Calculated properties

r2SCAN+rVV10 predicts that Cu2CdGeTe2Se2 (space group Fmm2) (evaluated at temperature T = 300 K) has a 50% thermal conductivity accumulation frequency at 100 nm grain size of 37 cm⁻¹ and a 90% thermal conductivity accumulation frequency at 100 nm grain size of 95 cm⁻¹.

r2SCAN predicts that CoAg2Sn4 (space group C2/m) has an E_form of 0.07 eV per atom.

r2SCAN+rVV10 gives Ba2SrAl2P4 (space group C2/m) a single-crystal elastic constant C11 of 93.1 GPa, a single-crystal elastic constant C12 of 20.7 GPa, a single-crystal elastic constant C13 of 21.5 GPa, a single-crystal elastic constant C22 of 106 GPa, a single-crystal elastic constant C23 of 27.9 GPa and a single-crystal elastic constant C33 of 92.6 GPa.

r2SCAN with HSE06 band edges predicts that the Pd self-interstitial (Pd_i) in CaPdP2O7 (space group Imma) (under the most favorable growth conditions for the defect) (remark: further charges may be stable) has a formation energy with the Fermi level at midgap of 2.97 eV.

r2SCAN+rVV10 predicts that K2Ag2SrCl6 (space group C2/m) has an E_hull of 85 meV per atom, a cohesive energy of the solid of 3.43 eV per atom and a crystal density of 3.07 g cm⁻³.

r2SCAN predicts that ScAl4P5 (space group Cmc21) has a crystal density of 2.37 g cm⁻³, a decomposition energy (negative if stable) of 134 meV per atom and a cohesive energy of the solid of 4.33 eV per atom.

r2SCAN and r2SCAN+rVV10 predicts that SnHPO4 (space group P21/c) has a highest infrared-active longitudinal optical mode frequency of 2967 cm⁻¹.

r2SCAN+rVV10 and r2SCAN gives Sr2MgSbAs (space group Cmc21) (remark: signs depend on the cell's orientation) a d15 of 1.0 pC/N, a d24 of -18.8 pC/N, a d31 of 3.3 pC/N, a d32 of -9.0 pC/N and a d33 of 4.3 pC/N.

r2SCAN predicts that SrCo2Si2 (space group Cmcm) has a D(E_F) of 0.087 per eV per atom.

r2SCAN gives CuSc2SeS3 (space group R-3m) an average atomic basin volume of copper from Bader analysis of 14.1 Å^3, an average atomic basin volume of scandium from Bader analysis of 10.1 Å^3, an average atomic basin volume of selenium from Bader analysis of 30.1 Å^3 and an average atomic basin volume of sulfur from Bader analysis of 26.8 Å^3.

r2SCAN on a learned potential's paths gives Si migration by the vacancy mechanism in ZrSi2 (space group Cmcm) (path: the easiest) a barrier height for migration of 0.33 eV.

PBEsol gives NbSn2PtTe7Se (space group Pm) (-2.25% uniaxial strain along [001]) a density of electronic states g(E) within roughly 0.4 eV on either side of the Fermi level of 0.556 states/eV per atom, an E_strained − E_unstrained of 2.754 meV per atom and a σ (uniaxial, tension positive) of -1.349 GPa.

MACE-MPA-0 (machine-learned potential) gives KLiCdO2 (space group P3m1) a V/N of 15.2 Å³ per atom.

OFR2 predicts that Ag substituting for Pt (Ag_Pt) in Y2Pt (space group Pnma) (substituted fraction x = 1/8) has a density of electronic states g(E) within roughly 0.4 eV on either side of the Fermi level of 0.953 states/eV per atom.

HSE06 + SOC gives YNbPt2Sn2 (space group Pmn21) a thermopower S (undoped, a direction, 600 K) of 185 μV K⁻¹, a thermopower S (undoped, a direction, 900 K) of 90 μV K⁻¹, a thermoelectric power of the undoped crystal parallel to the b axis at 600 K of -664 μV K⁻¹, a thermoelectric power of the undoped crystal parallel to the b axis at 900 K of -330 μV K⁻¹, a Seebeck coefficient along c at zero doping and T = 600 K of -326 μV K⁻¹ and a Seebeck coefficient along c at zero doping and T = 900 K of -262 μV K⁻¹.

r2SCAN gives K4CaZn3F12 (space group Im-3m) an average net Bader charge per K atom of 0.90 e, an average net Bader charge per Ca atom of 1.64 e, an average net Bader charge per Zn atom of 1.51 e and an average net Bader charge per F atom of -0.82 e.